Task: estimate the GGA-PBEsol result for monoclinic Ta₃Si₂Ge₄ [C2].
Answer: unit cell volume (Z = 2) 275.7 Å³

Task: estimate the PET-MAD-S 1.6 (machine-learned potential) result for A15 Ta₃Ge.
Answer: unit cell volume 136.4 Å³ and number of atoms in the cell 8